First-principles data

We ran r²SCAN on WTaRbO6 (space group Ima2, no. 46) and found that its S_vib(50 K) is 32.4 J/(mol K), its S_vib(100 K) is 77.4 J/(mol K), its S_vib(200 K) is 154.8 J/(mol K), its S_vib(298 K) is 217.8 J/(mol K), its S_vib(600 K) is 351.9 J/(mol K) and its S_vib(1000 K) is 460.8 J/(mol K). We ran r2SCAN+rVV10 on GeS (space group P63mc) and found that its heat capacity at constant volume (50 K) is 15.8 J/(mol K), its heat capacity at constant volume (100 K) is 29.0 J/(mol K), its heat capacity at constant volume (200 K) is 41.8 J/(mol K), its heat capacity at constant volume (298 K) is 45.8 J/(mol K), its heat capacity at constant volume (600 K) is 48.8 J/(mol K) and its heat capacity at constant volume (1000 K) is 49.4 J/(mol K). As measured, GeS (Pnma) has a heat capacity of 47.4 J/(mol K) (298 K). We ran r2SCAN, harmonic on Hf5HgBa24O36 (space group P-1, no. 2) and found that its ω_upper/ω_lower of the lowest phonon gap (r2SCAN, 1 if none) is 1.02, its r2SCAN zero-point vibrational energy is 41.9 meV/atom and its DFT (r2SCAN) vibrational entropy at T = 298 K is 1993 J/(mol K). We ran r²SCAN on Zr3CP (space group Cmcm, no. 63) and found that its E_above_hull is 0.0 meV/atom, its cohesion energy is 6.79 eV atom⁻¹, its DOS(E_F) is 0.38 per eV per atom, its unrenormalised electronic heat capacity coefficient is 4.55 mJ/(mol K²) and its mass per unit volume is 6.31 g/cc. When Al4Pt3Ru (space group P4/mmm, no. 123) is calculated with PBEsol+DMFT, the electronic specific heat coefficient C_el/T is 5.400 mJ/(mol K²). When γ′-Ni4N (ε_biax = +2.4% in the (001) plane) is calculated with PBEsol+DMFT, the electronic specific heat coefficient C_el/T is 28.945 mJ/(mol K²). When Fe2La3N3P2 (space group I4/mmm, no. 139) is calculated with PBEsol+DMFT, the electronic specific heat coefficient C_el/T is 10.06 mJ/(mol K²). When SrCa2P2 (space group P-3m1) is calculated with a learned potential, harmonic, at constant volume, without any electrons' part, on a structure that the potential relaxed and DFT didn't, the harmonic heat capacity at 298 K by a learned potential is 116.0 J/(mol K).